Ba2Eu(AsO4)2 [R-3m, No. 166]; r2SCAN meta-GGA; theoretical direct band gap: 0.36 eV
Co2As2O7 [P1]; r2SCAN+U; theoretical direct band gap: 2.86 eV
Fr3PuF7 [Cm]; r2SCAN meta-GGA; theoretical direct band gap: 1.75 eV
Zr3Br4Cl2 [P3m1, No. 156]; r2SCAN+rVV10; theoretical direct band gap: 1.38 eV
Cu5O4 [P-1, No. 2]; HSE06 hybrid DFT; theoretical direct band gap: 2.23 eV; ρ_calc: 6.36 g/cc; decomposition energy (negative if stable): 70 meV/atom
ZB gallium(III) arsenide, r²SCAN-relaxed geometry; DD-RSH-CAM with spin-orbit coupling; theoretical direct band gap: 1.42 eV [expt.: band gap = 1.5 eV (0 K)]
Sn2NI [C2/c, No. 15]; HSE06 hybrid DFT; theoretical direct band gap: 1.71 eV
K5Ti4O6F9 [P-3m1, No. 164]; HSE06 hybrid DFT; theoretical direct band gap: 4.44 eV; ρ_calc: 3.39 g/cc